Simulation summary

compound  space group  system  theory  remark  result
FeNi₄Rh₄  I4/mmm, no. 139  -  r²SCAN  -  unscreened plasma energy of free electrons 4.68 eV; least unscreened plasma energy over polarisations 4.36 eV; plasmonic quality −ε1/ε2 at 633 nm 0.58; sunlight absorbed by an opaque piece 28 %; daylight through a 10 nm film 15 %; width of hyperbolic range 0.00 eV
Sm(CN₂)Cl  P2₁/m, no. 11  -  r2SCAN shifted to the HSE06 gap  -  refractive index at 589 nm (at 19° from c) 1.97; refractive index at 589 nm (along b) 1.98; refractive index at 589 nm (at 10° from a) 2.46
RbCeNiSe₃  Cmcm, no. 63  -  r2SCAN+rVV10  -  calculated least direct gap 0.56 eV
Cs2PdAu2  Immm  (001) surface  r2SCAN+rVV10  -  work function 1.61 eV
Mg₂PtZn₃  R-3m, no. 166  -  HSE  -  volume 16.3 Å³/atom
1L InSe with a trigonal Ca(OH)₂(0001) overlayer  -  -  r2SCAN+rVV10  an idealized interface; this method failed its lab check  inverse interface capacitance with relaxed ions 8.8 m²/F; added equivalent oxide thickness with relaxed ions 3.0 Å
Ir₂SnSb₄Te  Pnnm, no. 58  temperature: 900  a constant relaxation time in r2SCAN with spin-orbit coupling  -  Seebeck coefficient without doping at 900 K 174 μV/K
LaCeCd2As2O2  P4mm  -  r²SCAN  -  volume 20.5 Å³/atom
ilmenite-type TiSnO3  R-3  N on O's site, in the growth that favours it most  r2SCAN+rVV10 with HSE06 band edges  -  formation energy with Fermi level in mid gap 1.27 eV
rhombohedral CaSnF₆(01-12)/orthorhombic LiC(112) heterojunction  -  -  r2SCAN+rVV10 with HSE06 band edges  -  valence offset (film less substrate) -4.17 eV; conduction offset (film less substrate) -0.84 eV
Cu₂MgSnTe₄  I-42m, no. 121  n-type conduction  r2SCAN + spin-orbit coupling  The undoped crystal's own electrons and holes change the coefficient by 10 μV/K or more up to 10¹⁹ per cm³ at 600 K and up to 10²⁰ at 900 K, and the second set's often at heavier doping and lower temperature too. Those values hang on the gap, and on giving electrons and holes the same relaxation time. r2SCAN usually makes a gap too narrow. HSE06 gives these bands a gap of 0.75 eV  Seebeck coefficient at 600 K (doping 1e+18 per cm³) -136 μV/K; Seebeck coefficient at 600 K (doping 1e+19 per cm³) -272 μV/K; Seebeck coefficient at 600 K (doping 1e+20 per cm³) -145 μV/K; Seebeck coefficient at 600 K (doping 1e+21 per cm³) -67 μV/K
LaTi₂Sn  Cmcm, no. 63  -  r²SCAN  -  mean Bader charge (La) 1.17 e; mean Bader charge (Sn) -1.87 e